First-principles data

Calculations on Hf2ZrTiO8 (space group I-42m, #121) with SevenNet-0 (machine-learned potential) yield a conventional cell volume of 268.5 Å³ and a number of formula units Z of 2. Calculations on TaPtS3Se (space group P3m1, #156) with LDA yield a cell volume V (6 atoms) of 111.4 Å³. With r²SCAN+rVV10, we obtain for Cd3GaSb3 (space group P212121) a volume of the conventional unit cell of 828.2 Å³, a number of formula units Z of 4 and a volume per atom of 29.58 Å³. With SevenNet-0 (machine-learned potential), we obtain for CaAgCl3 (space group P-31m, #162) (remark: doubtful: it relaxed to a cell whose proportions differ from the given one's by over 8%) a unit-cell volume of 293.8 Å³ and a number of atoms in the cell of 10. Calculations on Hf2CS MAX phase with GGA-PBEsol yield a unit cell volume of 115.5 Å³ and a number of formula units Z of 2. With PET-OMat-S (machine-learned potential), we obtain for Na2InBiI6 (space group R3, #146) a unit cell volume (hexagonal axes) of 1306 Å³ and a number of atoms in the cell of 30. Calculations on PtAuAg2 (space group Pmm2) with MACE-MPA-0 (machine-learned potential) yield a unit cell volume (Z = 1) of 68.89 Å³ and a volume per atom of 17.22 Å³. With HSE, we obtain for A15 V3Pt a cell volume V (Z = 2) of 108.0 Å³.